Calculated properties

compound, space group, method, result
orthorhombic Nb2Sb2S7, Imm2, r2SCAN+rVV10, cell volume 558.1 Å³; number of atoms in the cell 22
cubic perovskite RbMgF3, Pm-3m, PBE, cell volume (Z = 1) 70.06 Å³; volume per atom 14.01 Å³
trigonal Sn2GeSi, P3m1, PBEsol, cell volume 221.0 Å³; number of formula units Z 2
Nb2Cd3Sb3P, R3m, PBEsol, cell volume (hexagonal axes) 700.8 Å³; number of formula units Z 3; volume per atom 25.95 Å³
tetragonal Ru3Co2NiAl2, P4/mmm, PET-OMat-S (machine-learned potential), cell volume 100.7 Å³; number of formula units Z 1
tetragonal BaC4O4, I4_1/a, r2SCAN, cell volume (36 atoms) 484.9 Å³; volume per atom 13.47 Å³
GaB5N4Sb2, Amm2, LDA, cell volume (Z = 2) 296.9 Å³; volume per atom 12.37 Å³
tetragonal PdCoPt3Ni3, P-4m2, SevenNet-l3i5 (machine-learned potential), cell volume (Z = 1) 105.6 Å³
tetragonal KTl2F3, I4/mmm, r2SCAN+rVV10, cell volume (Z = 2) 241.6 Å³; volume per atom 20.13 Å³
alpha-WP2, -, MACE-MPA-0 (machine-learned potential), cell volume 178.7 Å³; number of formula units Z 4
cubic PbZrO3, Pm-3m, SCAN+rVV10, cell volume (5 atoms) 71.39 Å³
beta-LiAl, -, vdW-DF3-opt2, cell volume (Z = 8) 253.6 Å³; volume per atom 15.85 Å³
MgMoO4, Cmcm, LDA, cell volume (Z = 4) 300.5 Å³
tetragonal MgMn2O4, I4_1/a, r2SCAN+U, cell volume (Z = 4) 302.7 Å³
rhombohedral In2Al2NSb3, R3m, PBEsol, cell volume (hexagonal axes) 636.6 Å³; number of formula units Z 3
cubic BeTe, F-43m, TM, cell volume (Z = 4) 175.9 Å³